{"compound": "β-Sn", "space_group": "I41/amd", "system": "+1.6% biaxial strain in the (001) plane", "method": "DFT (PBE)", "density of states within about 0.2 eV of the Fermi energy [states/eV per atom]": 0.477, "average electron speed at the Fermi level [10⁵ m/s]": 12.96}
{"compound": "NaAlSeCl₂", "space_group": "No. 46", "method": "hybrid DFT (HSE06)", "calculated minimum vertical gap between the valence and conduction bands [eV]": 4.50}
{"compound": "2H-LiNbSe₂", "space_group": "No. 194", "system": "temperature: 300", "method": "Boltzmann equation in r2SCAN+D4", "orientation-averaged phonon thermal conductivity at room temperature from r²SCAN Boltzmann transport calculations [W/mK]": 9.60, "smallest principal value of the lattice thermal conductivity tensor at room temperature from the Boltzmann transport equation with r²SCAN [W/mK]": 2.77, "r2SCAN BTE coherent share of κ_lat at room temperature [%]": 1}
{"compound": "CaMgGaP2", "space_group": "R-3m", "method": "r2SCAN+rVV10", "ρ_calc [g/cm³]": 3.08, "decomposition energy ΔEd (compound minus competing phases) [meV per atom]": 48, "cohesive energy Ec [eV atom⁻¹]": 3.76}
{"compound": "Na₂PtO₂", "space_group": "No. 71", "method": "hybrid DFT (HSE06)", "calculated bandgap energy [eV]": 3.0}
{"compound": "rocksalt ZnO", "space_group": "No. 225", "method": "PBEsol on HSE06 bands + SOC", "μn (directional avg., T = 300 K) [cm² V⁻¹ s⁻¹]": 409.8, "measured": "ZnO (adamantine, P63mc): electron mobility 200 cm²/(V s) (300 K, Hall mobility)"}
{"compound": "Heusler LiAg₂Sn", "method": "DFT (PBEsol)", "density of states within about 0.2 eV of the Fermi energy [states/eV per atom]": 0.232, "average electron speed at the Fermi level [10⁵ m/s]": 12.00, "Voigt–Reuss–Hill shear modulus [GPa]": 21.15, "modulus of elasticity (Hill average) [GPa]": 57.99, "elastic stiffness c11 [GPa]": 82.13, "elastic stiffness c12 [GPa]": 71.08}
{"compound": "SnPtSe4", "system": "sheet, +0.5% biaxial strain in its plane", "method": "WC", "calculated minimum direct energy gap [eV]": 1.276}